Computed values

According to r²SCAN+rVV10, KLi₃In₄Te₈ (potassium lithium indium telluride) (P4̄) has a volume of the conventional unit cell (16 atoms) of 570.9 Å³.
At the SevenNet-0 (machine-learned potential) level, T1-phase NaNbO3 (Cmcm) shows a unit-cell volume (40 atoms) of 494.4 Å³ and a volume per atom of 12.36 Å³.
At the r²SCAN level, intermetallic Ti₃V₃Ga₂ (R32) shows a cell volume (hexagonal axes) of 363.6 Å³ and a number of formula units Z of 3.
At the PBEsol level, AuCu (Pm-3m) shows a volume of the unit cell (2 atoms) of 28.37 Å³.
At the r²SCAN level, Li3Ca8Co5Si8O32 (P-1) shows a unit cell volume (Z = 1) of 666.4 Å³.
At the PET-MAD-S 1.6 (machine-learned potential) level, intermetallic CoAgZn₂ (P4/mmm) shows a unit cell volume of 53.70 Å³ and a number of atoms in the cell of 4.
According to r²SCAN, C₂GeHf₃ (P6₃/mmc) has a unit cell volume of 176.9 Å³, a number of formula units Z of 2 and a volume per atom of 14.74 Å³.
According to PBE+U, calcium titanate (Amm2) has a conventional cell volume (10 atoms) of 119.8 Å³ and a volume per atom of 11.98 Å³.
According to PET-OMat-S (machine-learned potential), γ''-NbNi3 (I4/mmm) has a cell volume (Z = 2) of 99.14 Å³.
According to r²SCAN+rVV10, MnHfF₈ (manganese hafnium fluoride) (C2/c) has a conventional cell volume (Z = 4) of 468.4 Å³.
At the HSE06 level, Al₄Ga₂N₃P₃ (Cm) shows a unit-cell volume of 360.5 Å³ and a number of atoms in the cell of 24.
At the LDA level, U₂PtC₂ (uranium platinum carbide) (I4/mmm) shows a unit-cell volume of 147.2 Å³ and a number of formula units Z of 2.
At the r²SCAN level, SrScSn (I4/mmm) shows a unit cell volume (12 atoms) of 375.1 Å³ and a volume per atom of 31.26 Å³.
At the r²SCAN level, La3Th2Ti2N8 (I4/mmm) shows a volume of the unit cell (Z = 2) of 465.9 Å³ and a volume per atom of 15.53 Å³.
At the r²SCAN level, Zr₅Fe₂H₁₂ (zirconium iron hydride) (Cmmm) shows a unit cell volume (38 atoms) of 331.0 Å³.
According to MACE-MPA-0 (machine-learned potential), Pb₃ZrTi₂O₉ (lead zirconium titanium oxide) (P4mm) has a volume of the unit cell (Z = 1) of 221.1 Å³ and a volume per atom of 14.74 Å³.
At the r²SCAN level, In₂₄S₃₆Si₁₁V (P1) shows a volume of the unit cell of 1925 Å³ and a number of atoms in the cell of 72.
According to PET-MAD-S 1.6 (machine-learned potential), C15 HfZn₂ has a volume of the unit cell of 382.6 Å³ and a number of atoms in the cell of 24.
According to r²SCAN, intermetallic CaYCu₂ (Amm2) has a cell volume V of 179.1 Å³ and a number of formula units Z of 2.
At the PBE level, cubic titanium carbide shows a unit-cell volume of 81.10 Å³, a number of atoms in the cell of 8 and a volume per atom of 10.14 Å³.
At the PET-MAD-S 1.6+D3(BJ) (machine-learned potential) level, Al₆As₅BP₂ (Imm2) shows a volume of the unit cell (Z = 2) of 575.5 Å³.
According to PET-MAD-S 1.6 (machine-learned potential), Al3AsSb2 (Cm) has a volume of the conventional unit cell (12 atoms) of 265.6 Å³.
According to r²SCAN+rVV10, C₆H₈N₁₀O₁₀ (P1̄) has a unit cell volume (Z = 1) of 328.4 Å³.
At the PET-MAD-S 1.6 (machine-learned potential) level, CSi₅ (I4̄m2) shows a volume of the conventional unit cell (12 atoms) of 196.6 Å³.